Simulation summary

chalcopyrite MgSnAs₂, H interstitial defect, in the growth that favours it most
functional: r2SCAN+rVV10 with HSE06 band edges
E_form at the VBM (q = +1): 0.79 eV
E_form at the VBM (q = -1): 2.87 eV

tetragonal K₂BaTa₂O₇ (space group I4/mmm, no. 139), at 300 K
functional: r²SCAN
lattice thermal conductivity along the a axis within a single 100 nm grain: 6.0 W/m-K
single-grain lattice thermal conductivity κl (b axis, 100 nm grain): 6.0 W/m-K
lattice thermal conductivity along the c axis within a single 100 nm grain: 1.4 W/m-K

monoclinic Ca₂ZrSi₄O₁₂ (space group P2₁/m, no. 11)
functional: r²SCAN
bulk modulus divided by modulus of rigidity: 1.92
longitudinal wave speed cL: 7.13 km s⁻¹
transverse sound velocity: 3.95 km s⁻¹
average elastic wave velocity vm: 4.40 km s⁻¹
θ_Debye: 551 K
κ_min: 1.5 W/m-K

hexagonal CaCuAs (space group P6₃/mmc, no. 194), at 300 K
functional: r²SCAN
κL along a: 6.5 W/m-K
LTC along the b-axis: 6.5 W/m-K
lattice thermal conductivity along the c axis: 3.4 W/m-K

orthorhombic Ni₅AlP₂ (space group Immm, no. 71)
functional: r²SCAN
single-crystal elastic constant C44: 77.8 GPa
single-crystal elastic constant C55: 31.3 GPa
single-crystal elastic constant C66: 92.3 GPa

rhombohedral Ba₄Pd₃ThO₁₂ (space group R-3m, no. 166)
functional: r²SCAN
electronic band gap at the r2SCAN level without SOC: 2.19 eV

orthorhombic Ti₃Ru (space group Immm, no. 71)
functional: PET-OMat-S (machine-learned potential)
lowest zone-center optical phonon frequency (negative if imaginary): 156.5 cm-1

trigonal ZnBeSe₂ (space group P3m1, no. 156)
functional: r²SCAN
convex hull distance ΔE_hull: 48 meV/atom
cohesive energy per atom: 3.43 eV atom⁻¹
ρ: 4.83 g/cm3

rhombohedral Sr₃La₃ScTe₈ (space group R-3m, no. 166)
functional: r2SCAN+rVV10
Sr 4d contribution to N(EF) in states per eV per Sr atom: 0.32
La 5d contribution to N(EF) in states per eV per La atom: 0.95
La 4f contribution to N(EF) in states per eV per La atom: 0.11
Sc 3d contribution to N(EF) in states per eV per Sc atom: 0.79
Te 5s contribution to N(EF) in states per eV per Te atom: 0.002
Te 5p contribution to N(EF) in states per eV per Te atom: 0.047

rhombohedral Ca₂IrB (space group R3m, no. 160), Ga replacing B, 1 in 13
functional: r²SCAN
N(E) within ~0.4 eV of EF: 0.534 states/eV per atom

Pnma SrY₂O₄ (001) with an I4/mmm MoSi₂ (001) overlayer
functional: r2SCAN+rVV10
remark: this method failed a lab check: work of separation
separation work: 1.69 J/m^2

trigonal CsAsP₂O₈ (space group P-3, no. 147)
functional: r²SCAN
As quadrupolar coupling constant CQ (absolute value): 4.46 MHz
highest As NQR frequency: 2.23 MHz
zz component of the P electric-field-gradient tensor in its principal axis system: -5.64 ×10²¹ V/m²
EFG asymmetry parameter η at the P site: 0.00

bilayer Ni2SbSe2
functional: r2SCAN+rVV10
normal stiffness per unit area: 83.1 GPa/nm
ks: 28.4 GPa/nm
van der Waals gap (nucleus to nucleus): 2.66 Å

monoclinic SrCa₅Sb₄ (space group C2/m, no. 12)
functional: r2SCAN+rVV10
number of 5s electrons per antimony atom in filled states: 1.8
VBM-referenced center of mass of the occupied Sb 5s partial DOS: -8.94 eV
number of 5p electrons per antimony atom in filled states: 5.0
VBM-referenced center of mass of the occupied Sb 5p partial DOS: -2.06 eV

monoclinic PdAg₂Ga₈ (space group C2/m, no. 12)
functional: r²SCAN
formation enthalpy: -0.06 eV atom⁻¹

tetragonal ZrGa (space group I4₁/amd, no. 141), vacancy-mediated Ga self-diffusion, path: the easiest
functional: r2SCAN on a learned potential's paths
migration energy ΔEm: 0.92 eV

orthorhombic BaV₆O₁₁ (space group Cmcm, no. 63)
functional: r2SCAN+U
magnetic moment: 0.56 Bohr magnetons per atom

ScMgZn2 (space group P63/mmc)
functional: r²SCAN
cell volume per atom: 18.1 Å³ per atom

InAlF6 (space group R-3)
functional: r²SCAN
zz component of the In electric-field-gradient tensor in its principal axis system: -0.90 ×10²¹ V/m²
EFG asymmetry parameter η at the In site: 0.00
In quadrupolar coupling constant CQ (absolute value): 16.8 MHz
highest In NQR frequency: 2.80 MHz
zz component of the Al electric-field-gradient tensor in its principal axis system: -0.123 ×10²¹ V/m²
EFG asymmetry parameter η at the Al site: 0.00

Lu6SeS4 (space group C2/m)
functional: r²SCAN
shear modulus of elasticity: 50 GPa
modulus of elasticity in tension: 127 GPa

monoclinic LiAlV₂S₆ (space group C2, no. 5)
functional: r2SCAN+rVV10
formation enthalpy: -0.84 eV atom⁻¹

rhombohedral Rb₂Pb(CO₃)₂ (space group R-3m, no. 166)
functional: r2SCAN shifted to the HSE06 gap + SOC
real part of the refractive index at 589 nm with the electric field perpendicular to c: 1.83
refractive index nc at 589 nm: 1.65

tetragonal Y₂PtAuGa₄Al₈ (space group I4/mmm, no. 139)
functional: SevenNet-l3i5 (machine-learned potential)
lowest zone-center optical phonon frequency (negative if imaginary): 43.79 cm-1

tetragonal YMnNiP₂ (space group I-4m2, no. 119)
functional: r²SCAN
relative change in magnetic moment per unit volumetric strain, (dM/M)/(dV/V): 1.19
bulk modulus B: 104 GPa